First-principles data

NiSi$_{2}$P$_{3}$ [Cm] | PBEsol | average linear CTE at 300 K from full quasi-harmonic PBEsol calculations 2.8 ppm/K | PBEsol thermal expansion mode cancellation ratio −α$_{neg}$/α$_{pos}$ at 300 K 47 %
ZrMoC$_{2}$ [P6$_{3}$/mmc] | PBEsol, fully quasi-harmonic | average linear CTE at 300 K from full quasi-harmonic PBEsol calculations 4.5 ppm/K
RbMoRe2As3 [P21/m] | PBEsol | average linear CTE at 300 K from full quasi-harmonic PBEsol calculations 23.3 ppm/K | PBEsol thermal expansion mode cancellation ratio −α$_{neg}$/α$_{pos}$ at 300 K 0.0 %
Hf$_{3}$Zr$_{3}$IrAl$_{2}$ [P$\bar{6}$2m] | PBEsol | average linear CTE at 300 K from full quasi-harmonic PBEsol calculations 8.7 ppm/K | PBEsol thermal expansion mode cancellation ratio −α$_{neg}$/α$_{pos}$ at 300 K 0.0 % | absolute value of the thermal pressure coefficient at 300 K (PBEsol) 2.97 MPa/K